First-principles data

crystal	space group	case	functional	remark	result
hexagonal VCrCo2Si2	P-62m	-	r²SCAN	-	density 6.37 g/cm³; energy above the convex hull of competing phases 51 meV per atom; E_coh per atom 4.90 eV/atom; density of states at the Fermi level 0.47 per eV per atom
cubic calcium nitride fluoride	Fd-3m	p-type carriers	HSE06 with spin–orbit coupling	The holes are so heavy that they may hop rather than move in bands, which the calculation assumes	Seebeck coefficient (1e+18 cm⁻³ doping, 300 K) 844 uV/K; Seebeck coefficient (1e+19 cm⁻³ doping, 300 K) 646 uV/K; Seebeck coefficient (1e+20 cm⁻³ doping, 300 K) 448 uV/K; Seebeck coefficient (1e+21 cm⁻³ doping, 300 K) 254 uV/K
Cs2Rb2Sb2O5	Cm	-	r2SCAN+rVV10	-	splitting of the top two valence bands 0.38 eV
NdSe2(10-2)/BaCu2Se2(001) heterojunction	-	-	r2SCAN+rVV10 with HSE06 band edges	4f levels left out	valence band discontinuity ΔEv (positive if higher in NdSe2) -0.0646 eV; conduction band discontinuity ΔEc (positive if higher in NdSe2) -1.31 eV